DFT results

According to rev-vdW-DF2, tetragonal ZnAuZr₂ (space group P4/mmm, #123) has a DOS within ~0.2 eV of E_F of 1.007 states/eV per atom and a mean Fermi speed of 3.412 10⁵ m/s.